Q: What does DFT-r2SCAN give for intermetallic RuPt (P4/mmm, No. 123)?
A: The lowest optical phonon at the zone centre (negative if imaginary) is 158.3 cm⁻¹.